Computed values

Crystal; Symmetry; Method; Result
TiAuZnSn; Pmmm; SG4; volume of the conventional unit cell (Z = 1) 68.16 Å³
CsLiGeF6; P312; PBEsol+D3; "unit-cell volume 144.6 Å³; number of formula units Z 1"